DFT results

compound, symmetry, functional, peak separation of the ¹¹⁹Sn quadrupole doublet [mm/s]
Eu₂SnBr₆, P-3m1, r²SCAN+rVV10, 0.05